First-principles data

## AuNaTe2 in P4/mbm, no. 127
r²SCAN+rVV10 results
net magnetic moment: 0.00 μB/formula unit

## AgAuCo2Si4Sr2 in C222, no. 21
HSEsol results
remark: another spin order may be lower
magnetic moment: 3.90 μB/formula unit

## CaFeGe2Ir in F222, no. 22
HSE06 results
remark: another spin order may be lower
total magnetic moment per formula unit: 3.27 μ_B

## H4I3In2P in P3m1, no. 156
rev-vdW-DF2 results
net magnetic moment: 0.00 μB per formula unit

## HgSe4Ta28Te4 in Cmcm, no. 63
r²SCAN+rVV10 results
M_tot: 0.00 μB per formula unit

## Co4HfIr in F-43m, no. 216
PBEsol results
net moment per formula unit: 6.01 μB

## FeMn2Sn in F-43m, no. 216
optB88-vdW results
remark: another spin order may be lower
total magnetic moment per formula unit: 7.23 μ_B

## Fe2Na2OSe2 in I4/mmm, no. 139
PBEsol results
remark: other calculations of this phase find no net moment
magnetic moment: 7.54 μB/formula unit

## CoHfIrSc in F-43m, no. 216
PBEsol results
total spin moment: 0.89 μB/formula unit

## MnO3Sb in I4mm, no. 107
rev-vdW-DF2 results
net magnetic moment: 0.01 μB/formula unit

## BaGe2 in Pnma, no. 62
HSE06 results
total spin moment: 0.00 μB per formula unit

## La2Sb3 in I-43d, no. 220
PBE results
net moment per formula unit: 0.00 μB